DFT (r2SCAN) predicts that RbKC₂O₂ [Cmcm] (+1.5% [010] uniaxial strain) has an electron band mass of 0.65 mₑ.
DFT (r2SCAN) predicts that natrite (sodium carbonate) has an electron band mass of 0.62 mₑ.
r²SCAN+rVV10 predicts that ScPSe₄ [C2/m] has an electron band mass of 0.72 mₑ.
DFT (r2SCAN) predicts that gallium tantalate (GaTaO₄) [Pbcn] has an electron band mass of 0.87 mₑ.
DFT (r2SCAN) gives RbKRuO₄ (rubidium potassium ruthenium oxide) [P2₁/m] an electron band mass of 27.00 mₑ.
r²SCAN+rVV10 predicts that C₁₀H₁₄N₂O₂S [P1̄] has an electron band mass of 3.20 mₑ.
r²SCAN+rVV10 predicts that Li₂HgPuCl₈ (lithium mercury plutonium chloride) [P2/m] has an electron band mass of 13.00 mₑ.
r²SCAN+rVV10 gives Al2Se5 [I4/m] an electron band mass of 0.90 mₑ.
r²SCAN+U predicts that Rb₂MnV₂O₇ (rubidium manganese vanadium oxide) [P4₂/mnm] has an electron band mass of 21.00 mₑ.
DFT (r2SCAN) gives Gd4Hf3O12 [P-1] an electron band mass of 2.10 mₑ.
DFT (r2SCAN) predicts that Cs₂U₃RuO₁₂ (cesium uranium ruthenium oxide) [R3̄m] has an electron band mass of 3.40 mₑ.
DFT (PBEsol) gives MgZnO₂ (magnesium zinc oxide) [I4̄2d] (under biaxial strain of +1.5% in the (001) plane) an electron band mass of 0.27 mₑ.
r²SCAN+U+rVV10 gives TlPbMn₂Cl₈ (thallium lead manganese chloride) [P3̄] an electron band mass of 0.46 mₑ.
DFT (r2SCAN) gives Mg2Cd8S6TeSe3 [Pm] an electron band mass of 0.16 mₑ.
r²SCAN+rVV10 predicts that CrSBr [Pmmn] has an electron band mass of 0.67 mₑ.
N12 predicts that Cu₂CoIrS₄ (copper cobalt iridium sulfide) [Pm] (remark: doubtful) has an electron band mass of 0.49 mₑ.
MS0 predicts that CaAg₂Se₂ (calcium silver selenide) [I4/mmm] has an electron band mass of 0.13 mₑ.
DFT (PBEsol) gives Zn2LaBiO6 [R-3] (+5.4% shear strain between [11-20] and [1-100]) an electron band mass of 0.46 mₑ.
r²SCAN+rVV10 gives C₁₂H₁₆N₂O₅S [P1̄] an electron band mass of 4.80 mₑ.
DFT (PBEsol) predicts that Be₄CdTe₅ (beryllium cadmium telluride) [I4̄m2] has an electron band mass of 0.37 mₑ.
r²SCAN+U gives K₃Tl₃NiF₈ (potassium thallium nickel fluoride) [R3̄m] an electron band mass of 1.20 mₑ.
r²SCAN+U predicts that SrNi₂(PO₄)₂·2H₂O [C2/m] has an electron band mass of 28.00 mₑ.
r²SCAN+rVV10 predicts that iron indium selenide (FeIn₂Se₄) [I4̄2m] has an electron band mass of 0.28 mₑ.
DFT (r2SCAN) gives Na₂AgScF₆ (sodium silver scandium fluoride) [R3] an electron band mass of 0.67 mₑ.